Calculated properties

Calculations on AgGa (space group P-6m2, no. 187) with PBEsol yield a unit cell volume of 33.08 Å³ and a number of formula units Z of 1.
Calculations on Ag2ZnSnS4 (space group I-4) with r²SCAN yield a cell volume (Z = 2) of 367.7 Å³.
With r²SCAN, we obtain for CsK4Hg3F12 (space group Im-3) a unit cell volume (Z = 2) of 793.6 Å³.
Calculations on CoO(OH) (space group R3m) with r²SCAN yield a volume of the unit cell (hexagonal axes, 12 atoms) of 92.16 Å³.